Calculated properties

When CaZn2O3 (I4/mmm) is calculated with SCAN, the computed smallest direct gap is 2.355 eV.
We ran HSE06@PBE on Mg2SiO4 (Fd-3m) (+1.6% biaxial strain in the (001) plane) and found that its computed smallest direct gap is 6.691 eV. When unstrained Mg2SiO4 (forsterite, Pnma) is measured, the band gap is 8.7 eV (300 K, normal-incidence specular reflectance).
We ran HSE06@PBE on the (11-20) surface of Zn2SSe (P3m1) (3.9 Å film) and found that its computed smallest direct gap is 3.938 eV.
When BeZn2S3 (P3m1) is calculated with GGA-PBEsol, the computed smallest direct gap is 2.746 eV.
We ran GGA-PBEsol on PbGe2Te3 (P-3m1) and found that its computed smallest direct gap is 0.431 eV.
When a freestanding sheet of ordered InSe0.5S0.5 (R3m) (3 layers) is calculated with PBE+D3(BJ), the computed smallest direct gap is 0.956 eV.
We ran GGA-PBEsol on LiBeP (P4/nmm) and found that its computed smallest direct gap is 1.523 eV.
We ran LAK on cubic perovskite CsPbBr3 and found that its computed smallest direct gap is 2.223 eV.
When AlAs (-2.25% biaxial strain in the (001) plane) is calculated with HSE06, the computed smallest direct gap is 3.018 eV. As measured, unstrained AlAs (F-43m) has a smallest direct gap of 3.1 eV (300 K, at Gamma).
We ran r²SCAN on beta-Mg2Si (-0.5% biaxial strain in the (110) plane) and found that its computed smallest direct gap is 2.455 eV. Experimentally, unstrained Mg2Si (Fm-3m) has a smallest direct gap of 2.17 eV.
When In2AlN3 (P-3m1) is calculated with HSE06@PBE, the computed smallest direct gap is 1.897 eV.
We ran GW (G0W0@PBEsol) on Li2CN2 (I4/mmm) (-1% uniaxial strain along [001]) and found that its computed smallest direct gap is 5.922 eV.